| Crystal | Space group | System | Functional | Result |
|---|---|---|---|---|
| AlHgSBr | P3m1, #156 | on the lattice of HgAlSCl | HSE06+D3 | theoretical band gap 1.9 eV |
| HfCu₂Te₃ | C2/m, #12 | I_Te center, site 4i at 0.42 0 0.64 | r2SCAN with HSE06 band edges | transition level above valence band (+1/0) 0.49 eV; transition level below conduction band (+1/0) 0.06 eV |
| SrY2O4 | Fd-3m | - | r2SCAN | mean phonon frequency (Sr) 147 cm-1; mean phonon frequency (Y) 193 cm-1; mean phonon frequency (O) 380 cm-1 |
| Ba2MgAu3Sb4 | P-4m2 | - | r2SCAN+rVV10 | states at Fermi level with spin-orbit coupling 0.14 per eV per atom |